DFT results

In5La2Pd3 in Cmc2_1, no. 36
functional: r²SCAN
electrons per atom (filled shells, In 5s): 1.1
band centre from the Fermi level (filled shells, In 5s): -5.53 eV
electrons per atom (filled shells, In 5p): 2.0
band centre from the Fermi level (filled shells, In 5p): -2.58 eV